Simulation summary

Crystal, Space group, Method, Phonon contribution to the entropy (T = 50 K) [J/(mol K)], Phonon contribution to the entropy (T = 100 K) [J/(mol K)], Phonon contribution to the entropy (T = 200 K) [J/(mol K)], Phonon contribution to the entropy (T = 298 K) [J/(mol K)], Phonon contribution to the entropy (T = 600 K) [J/(mol K)], Phonon contribution to the entropy (T = 1000 K) [J/(mol K)]
PrOI, P4/nmm, r2SCAN+rVV10, 15.6, 39.9, 76.2, 101.4, 150.6, 188.1